Simulation summary

LDA gives CdTi₄N₃ (P6₃/mmc, No. 194) a cell volume V (Z = 2) of 179.8 Å³ and a volume per atom of 11.24 Å³.
SevenNet-0 (machine-learned potential) gives Ga₆P₂BiSb₃ (P3m1, No. 156) a unit cell volume of 327.2 Å³, a number of atoms in the cell of 12 and a volume per atom of 27.27 Å³.
HSE06 predicts that LaMn2O6 (P-31m) has a volume of the conventional unit cell of 108.5 Å³ and a number of formula units Z of 1.
PBEsol+D3(BJ) predicts that InAl4Sb4As (Cm) has a unit cell volume of 566.4 Å³ and a number of formula units Z of 2.
r2SCAN gives TiVN2 (C2/m) a cell volume V of 146.4 Å³, a number of atoms in the cell of 16 and a volume per atom of 9.152 Å³.
r2SCAN gives Ta₆PdTe (Cmcm, No. 63) a unit cell volume (Z = 4) of 621.1 Å³.
r2SCAN predicts that Sn₂SiGe₃Se₁₂ (P1, No. 1) has a volume of the unit cell of 520.4 Å³ and a number of atoms in the cell of 18.
vdW-DF3-opt1 predicts that Sr3Ni (P6322) has a unit cell volume (Z = 2) of 306.4 Å³.
PBEsol predicts that EuAgBi (P6₃/mmc, No. 194) has a unit-cell volume of 159.0 Å³ and a number of atoms in the cell of 6.
MS-PBEl predicts that PtMgIn (F-43m, No. 216) has a unit cell volume (Z = 4) of 253.6 Å³ and a volume per atom of 21.13 Å³.
r2SCAN gives Ba2PtGa (R3m) a cell volume V (hexagonal axes, 12 atoms) of 469.0 Å³ and a volume per atom of 39.09 Å³.
PBEsol predicts that Pb₅Se₇ (C2/m, No. 12) has a unit-cell volume (24 atoms) of 669.1 Å³ and a volume per atom of 27.88 Å³.
GFN1-xTB (tight binding) gives WMoSe₄ (P-3m1, No. 164) a unit-cell volume of 231.9 Å³, a number of formula units Z of 2 and a volume per atom of 19.32 Å³.
SevenNet-0 (machine-learned potential) gives Fe4PtCo3 (C2/m) a unit cell volume of 190.0 Å³ and a number of formula units Z of 2.
r²SCAN+rVV10 predicts that CrS (P4₂/mmc, No. 131) has a unit cell volume of 79.52 Å³ and a number of atoms in the cell of 4.
r2SCAN gives LaRhSi3 (I4mm) a unit-cell volume (Z = 2) of 180.1 Å³.
PBE predicts that MgCNi3 (Pm-3m) has a conventional cell volume of 55.72 Å³, a number of atoms in the cell of 5 and a volume per atom of 11.14 Å³.
r2SCAN predicts that Pd₃Te₄ (R-3m, No. 166) has a volume of the conventional unit cell (hexagonal axes) of 502.3 Å³ and a number of formula units Z of 3.
PBEsol predicts that CrB-type ScSi (Cmcm) has a volume of the unit cell of 141.1 Å³, a number of formula units Z of 4 and a volume per atom of 17.64 Å³.
HSE06 gives Be₂Cd₃SSe₄ (Imm2, No. 44) a cell volume (20 atoms) of 458.7 Å³.
PBEsol gives Cd₄SeTe₃ (P3m1, No. 156) a unit-cell volume of 261.0 Å³ and a number of formula units Z of 1.
PBEsol gives CsTiBr3 (P63/mmc) a conventional cell volume of 298.4 Å³ and a number of formula units Z of 2.
MACE-MPA-0 (machine-learned potential) predicts that Sc₂LaAlO₆ (R3, No. 146) has a cell volume (hexagonal axes, 30 atoms) of 367.3 Å³ and a volume per atom of 12.24 Å³.
r²SCAN+rVV10 gives SrCoSb₂ (P2₁/m, No. 11) a volume of the conventional unit cell of 206.2 Å³ and a number of formula units Z of 2.